Calculated properties

PBEsol+DMFT at 600 K with a fixed double counting, paramagnetic gives tetragonal AlNiFeTi [P4/nmm] (double counting: fixed, kelvin: 600) a DMFT spectral gap in the paramagnetic state of 0.0 eV, a DMFT mass enhancement of 1.3, an electronic specific heat coefficient γ per formula unit from dynamical mean-field theory of 7.3 mJ/(mol K²), a maximum single-axis long-lived local moment of the paramagnetic phase from DMFT of 0.2 μB and a largest instantaneous local magnetic moment along one axis from DMFT of 1.66 μB.
PBEsol+DMFT at 600 K with a fixed double counting, paramagnetic predicts that tetragonal Fe8Ti3Zr [P-4m2] (double counting: fixed, kelvin: 600) has a DMFT spectral gap in the paramagnetic state of 0.0 eV, a DMFT mass enhancement of 2.0, an electronic specific heat coefficient γ per formula unit from dynamical mean-field theory of 121.1 mJ/(mol K²), a maximum single-axis long-lived local moment of the paramagnetic phase from DMFT of 0.9 μB and a largest instantaneous local magnetic moment along one axis from DMFT of 2.01 μB.